DFT results

CaPtBe2 (R-3m) by r²SCAN => total magnetic moment 0.00 μB per formula unit
Co2Rh3Ir4 (C2/m) by r²SCAN => total spin moment 0.00 μB/formula unit
TiTaC (P-1) by PBEsol => net magnetic moment 0.00 μB/formula unit
CaTiP2O6 (P-3m1) by r2SCAN+U => magnetic moment per formula unit 0.00 μB
Cs2RbLaF6 (Fm-3m) by PBE => total magnetic moment per formula unit 0.00 μB
beta-Zn2P2O7 (C2/m) by r²SCAN => total magnetic moment per formula unit 0.00 μB
Pt4Ni5 (I4/m) by r²SCAN (remark: another spin order may be lower) => magnetic moment per formula unit 5.59 μB
LiAg2VO4 (Pmn21) by r²SCAN => total magnetic moment per formula unit 0.00 μB
La4In (I4/m) by r2SCAN+rVV10 => total magnetic moment per formula unit 0.00 μB
W2MnPd9 (P4/mmm) by r²SCAN (remark: another spin order may be lower) => magnetic moment 7.23 μB per formula unit
EuCu2Ga2 (P4/nmm) by PBEsol+U (remark: another spin order may be lower) => magnetic moment 7.19 μB per formula unit
MoMnCrO6 (P312) by PBEsol (remark: not the ground state) => net moment per formula unit 5.17 μB
MnIr3Al2 (P-3m1) by SCAN+rVV10 (remark: other calculations of this phase find no net moment) => total spin moment per formula unit 4.15 μB
VPt2 (Cmcm) by r²SCAN => total spin moment 0.00 μB/formula unit
Hf2GaC (P63/mmc) by r²SCAN => total spin moment 0.00 μB/formula unit
ScMg2Ti4C2 (R-3m) by r²SCAN (remark: the magnetic order is undecided) => magnetic moment 0.00 μB/formula unit
Sr2Pd2Al (Fdd2) by r²SCAN => total magnetic moment 0.00 μB per formula unit
FeCo4Pd5PtCu (Pm) by r²SCAN (remark: another spin order may be lower) => net magnetisation per formula unit 13.55 μ_B
Cs2MnCrO4 (I-4) by r²SCAN => total magnetic moment 3.00 μB/formula unit
SrAs2O6 (P-31m) by r²SCAN => total magnetic moment 0.00 μB per formula unit
BaFeGaSe4 (P1) by r2SCAN+rVV10 => total magnetic moment 0.00 μB/formula unit
Ta3SbSe6 (P6322) by r²SCAN => magnetic moment 0.00 μB per formula unit
Nb4SiTe4 (Ibam) by r2SCAN+rVV10 => magnetic moment 0.00 μB/formula unit
NaUI4Br2 (C2) by r2SCAN+U => total spin moment per formula unit 0.00 μB